Calculated properties

Crystal	Space group	Theory	Result
Al₃CuAs₂Se₂	P4̄m2	hybrid DFT (HSE06)	conventional cell volume 179.4 Å³; number of atoms in the cell 8
FeRhSbO6	P42nm	r²SCAN+U	conventional cell volume 196.2 Å³; number of atoms in the cell 18; volume per atom 10.90 Å³